DFT results

Task: estimate the r2SCAN+rVV10 and r2SCAN result for SrCl2·2H2O (C2/c).
Answer: strongest Raman line 3556 cm-1, strongest Raman line percent of area 25, strongest Raman line efficiency 74 ×10⁻⁹ per cm per sr, total Raman efficiency 290 ×10⁻⁹ per cm per sr and mean electronic permittivity 2.72

Q: What does DFT (r2SCAN) give for Ge1 K2 O6 U1 (No. 84)?
A: The strongest Raman line is 752 cm-1, the strongest Raman line percent of area is 28, the strongest Raman line efficiency is 190 ×10⁻⁹ per cm per sr, the total Raman efficiency is 660 ×10⁻⁹ per cm per sr and the mean electronic permittivity is 3.26.

Q: What does DFT (r2SCAN) give for SrLaGaO4 (I4mm)?
A: The strongest Raman line is 463 cm-1, the strongest Raman line percent of area is 32, the strongest Raman line efficiency is 27 ×10⁻⁹ per cm per sr, the total Raman efficiency is 84 ×10⁻⁹ per cm per sr and the mean electronic permittivity is 4.21.
Measurements on SrLaGaO4 (tetragonal, I4/mmm) find an electronic permittivity of 4.54 (along a, infrared reflectance).

Task: estimate the r2SCAN+rVV10 and r2SCAN result for La1 Na1 Se2 (No. 166).
Answer: strongest Raman line 122 cm-1, strongest Raman line percent of area 55, strongest Raman line efficiency 470 ×10⁻⁹ per cm per sr, total Raman efficiency 850 ×10⁻⁹ per cm per sr and mean electronic permittivity 5.37

Task: estimate the DFT (r2SCAN) result for Bi1 Ca4 O1 P1 (No. 107).
Answer: strongest Raman line 145 cm-1, strongest Raman line percent of area 32, strongest Raman line efficiency 210 ×10⁻⁹ per cm per sr, total Raman efficiency 670 ×10⁻⁹ per cm per sr and mean electronic permittivity 7.47

Q: What does DFT (r2SCAN) give for As1 Ca2 P1 Zn1 (No. 36)?
A: The strongest Raman line is 176 cm-1, the strongest Raman line percent of area is 19, the strongest Raman line efficiency is 580 ×10⁻⁹ per cm per sr, the total Raman efficiency is 3100 ×10⁻⁹ per cm per sr and the mean electronic permittivity is 8.79.

Q: What does DFT (r2SCAN) give for Ca1 F4 Zn1 (No. 88)?
A: The strongest Raman line is 481 cm-1, the strongest Raman line percent of area is 26, the strongest Raman line efficiency is 11 ×10⁻⁹ per cm per sr, the total Raman efficiency is 43 ×10⁻⁹ per cm per sr and the mean electronic permittivity is 2.27.

Task: estimate the r2SCAN+rVV10 and r2SCAN result for Cs2 Pt3 Se4 (No. 69).
Answer: strongest Raman line 239 cm-1, strongest Raman line percent of area 30, strongest Raman line efficiency 1100 ×10⁻⁹ per cm per sr, total Raman efficiency 3800 ×10⁻⁹ per cm per sr and mean electronic permittivity 6.56

Q: What does DFT (r2SCAN) give for N4 Sr3 W1 (No. 31)?
A: The strongest Raman line is 410 cm-1, the strongest Raman line percent of area is 14, the strongest Raman line efficiency is 130 ×10⁻⁹ per cm per sr, the total Raman efficiency is 870 ×10⁻⁹ per cm per sr and the mean electronic permittivity is 4.61.

Task: estimate the r2SCAN+rVV10 and r2SCAN result for Al2SbAs (I-42d).
Answer: strongest Raman line 318 cm-1, strongest Raman line percent of area 40, strongest Raman line efficiency 1000 ×10⁻⁹ per cm per sr, total Raman efficiency 2600 ×10⁻⁹ per cm per sr and mean electronic permittivity 9.37

Q: What does r2SCAN+rVV10 and r2SCAN give for Ag1 As1 F6 Se3 (No. 12)?
A: The strongest Raman line is 273 cm-1, the strongest Raman line percent of area is 25, the strongest Raman line efficiency is 500 ×10⁻⁹ per cm per sr, the total Raman efficiency is 2000 ×10⁻⁹ per cm per sr and the mean electronic permittivity is 3.63.

Task: estimate the DFT (r2SCAN) result for BaSrZn2O2Te2 (P3m1).
Answer: strongest Raman line 149 cm-1, strongest Raman line percent of area 17, strongest Raman line efficiency 110 ×10⁻⁹ per cm per sr, total Raman efficiency 640 ×10⁻⁹ per cm per sr and mean electronic permittivity 5.48

Q: What does r2SCAN+rVV10 and r2SCAN give for Br4 K2 Zn1 (No. 4)?
A: The strongest Raman line is 179 cm-1, the strongest Raman line percent of area is 36, the strongest Raman line efficiency is 99 ×10⁻⁹ per cm per sr, the total Raman efficiency is 270 ×10⁻⁹ per cm per sr and the mean electronic permittivity is 2.80.

Task: estimate the DFT (r2SCAN) result for pyrite-type SiN2.
Answer: strongest Raman line 1019 cm-1, strongest Raman line percent of area 63, strongest Raman line efficiency 160 ×10⁻⁹ per cm per sr, total Raman efficiency 250 ×10⁻⁹ per cm per sr and mean electronic permittivity 5.20

Task: estimate the r2SCAN+rVV10 and r2SCAN result for Ba2CaBi2 (Cmc21).
Answer: strongest Raman line 78 cm-1, strongest Raman line percent of area 16, strongest Raman line efficiency 890 ×10⁻⁹ per cm per sr, total Raman efficiency 5700 ×10⁻⁹ per cm per sr and mean electronic permittivity 8.47

Task: estimate the DFT (r2SCAN) result for BeZnSn2As4 (I-4).
Answer: strongest Raman line 181 cm-1, strongest Raman line percent of area 21, strongest Raman line efficiency 12000 ×10⁻⁹ per cm per sr, total Raman efficiency 56000 ×10⁻⁹ per cm per sr and mean electronic permittivity 12.39